compound; space group; theory; convex hull distance ΔE_hull [meV atom⁻¹]; atomisation energy per atom [eV/atom]; N(EF) [per eV per atom]; bare electronic specific heat coefficient γ [mJ/(mol K²)]; ρ [g cm⁻³]
Sr4CaSi3; I4/mcm; r2SCAN meta-GGA; 10; 3.41; 0.15; 2.80; 3.14
ZrAlGe; Cmcm; r2SCAN meta-GGA; 78; 4.95; 0.43; 3.03; 5.78